First-principles data

C3H6N2O2S in P21/c was studied in r²SCAN+rVV10 shifted to the HSE06 gap, where its energy at which direct absorption first reaches 1 per micrometre equals 5.24 eV, its computed onset energy in excess of the band gap E_g equals 0.04 eV, its energy at which direct absorption first reaches 10 per micrometre equals 5.30 eV, its absorption coefficient at 589 nm from direct transitions equals 0.00 per μm and its limiting efficiency of a 0.5-micrometre-thick solar cell based on the direct absorption spectrum equals 0.0 %.
Within r²SCAN shifted to the HSE06 gap + SOC, rhombohedral Rb4Ac3BiS8 in R-3m, #166 is found to have an energy at which direct absorption first reaches 1 per micrometre of 2.92 eV, a computed onset energy in excess of the band gap E_g of 0.02 eV, an energy at which direct absorption first reaches 10 per micrometre of 2.98 eV, an absorption coefficient at 589 nm from direct transitions of 0.00 per μm and a limiting efficiency of a 0.5-micrometre-thick solar cell based on the direct absorption spectrum of 5.6 %.
tetragonal Na2BeGeS4 in I-4, #82 was studied in r²SCAN shifted to the HSE06 gap, where its energy at which direct absorption first reaches 1 per micrometre equals 4.18 eV, its computed onset energy in excess of the band gap E_g equals 0.15 eV, its energy at which direct absorption first reaches 10 per micrometre equals 4.43 eV, its absorption coefficient at 589 nm from direct transitions equals 0.00 per μm and its limiting efficiency of a 0.5-micrometre-thick solar cell based on the direct absorption spectrum equals 0.0 %.
Within r²SCAN+rVV10 shifted to the HSE06 gap, trigonal TlCaYCl6 in P-31c, #163 is found to have an energy at which direct absorption first reaches 1 per micrometre of 5.58 eV, a computed onset energy in excess of the band gap E_g of 0.26 eV, an energy at which direct absorption first reaches 10 per micrometre of 5.74 eV, an absorption coefficient at 589 nm from direct transitions of 0.00 per μm and a limiting efficiency of a 0.5-micrometre-thick solar cell based on the direct absorption spectrum of 0.0 %.